DFT results

TiP2O7 in Pc, gap: HSE06, wavelength: 589, thickness: 500 | r²SCAN+rVV10 with independent particles and HSE06's gap, at long wavelengths | long-wave refractive index by independent particles: 1.69 | long-wave birefringence by independent particles: 0.151